DFT results

Q: What does rev-vdW-DF2 give for trigonal Nb<sub>2</sub>S<sub>2</sub>Se<sub>8</sub>Sn<sub>3</sub> (#156)?
A: The formation enthalpy is -0.53 eV per atom.